- C₂₆H₂₀N₂O₂S₄ in P1̄: r²SCAN+rVV10 unit cell volume (54 atoms) 545.9 Å³, volume per atom 10.11 Å³
- lithium lead iodide in R3̄: r2SCAN unit cell volume (hexagonal axes, 30 atoms) 1142 Å³, volume per atom 38.06 Å³
- Fe3C-type Pd₃Si: MS2 unit cell volume 227.7 Å³, number of atoms in the cell 16
- Ag₂InGaSe₂Te₂ in C2: PET-MAD-S 1.6 (machine-learned potential) unit cell volume 468.2 Å³, number of atoms in the cell 16